Simulation summary

crystal; symmetry; theory; result
IrRu8; I4/mmm; HSEsol; volume of the conventional unit cell (18 atoms) 235.6 Å³
B2 IrAl; -; r²SCAN+rVV10; "conventional cell volume 26.71 Å³; number of formula units Z 1"
Au2Cd; Immm; PET-OMAD-S (machine-learned potential); "unit cell volume 106.3 Å³; number of atoms in the cell 6"
zirconium monosulfide; P63/mmc; DFT-r2SCAN; "unit-cell volume (4 atoms) 70.85 Å³; volume per atom 17.71 Å³"
AlScHf2O7; C2; MACE-MPA-0+D3(BJ) (machine-learned potential); unit cell volume (22 atoms) 274.1 Å³
Li2MgI4; Cmmm; DFT-r2SCAN; "volume of the unit cell 431.1 Å³; number of atoms in the cell 14"
Ca3MgS4; Cmmm; MACE-MPA-0 (machine-learned potential); "unit cell volume 351.8 Å³; number of atoms in the cell 16; volume per atom 21.99 Å³"
InAlS2Se; Cmc21; rev-vdW-DF2; "conventional cell volume (Z = 4) 470.9 Å³; volume per atom 23.55 Å³"